Simulation summary

| Formula | Symmetry | Case | Theory | Static k value |
|---|---|---|---|---|
| rhombohedral In₂Al₅As₄P₃ | R3m, #160 | +0.5% biaxial strain in the (0001) plane | r²SCAN | 11 |